Calculated properties

r2SCAN+D4 run on honeycomb sodium iridate (remark: in its own antiferromagnetic order) finished: net magnetization = 0.00 μB/atom
r²SCAN run on Ti₆PdGe₂ (P6̄2m, No. 189) finished: mean Bader effective charge QB of Ti = 1.03 e, mean Bader effective charge QB of Pd = -2.35 e, mean Bader effective charge QB of Ge = -1.92 e